Simulation summary

crystal  symmetry  measured  method  result
Ir2RhMg  Imm2  -  r2SCAN  volumetric mass density 14.87 g/cc; signed distance to the hull of all other phases (positive above) -10 meV per atom; cohesive energy (E_coh) 5.64 eV per atom; DOS at the Fermi level 0.47 per eV per atom
MgAgAs-type SnAuSc  -  -  HSEsol  calculated energy gap 0.32 eV
perovskite CrYO3  -  density = 5780 kg/m³  r2SCAN+U  volumetric mass density 5.73 g/cc; signed distance to the hull of all other phases (positive above) -59 meV per atom
beta-Cu4Ti  -  -  PET-MAD corrected by r2SCAN  melting enthalpy normalized to the cold crystal's volume 1.88 kJ/cm³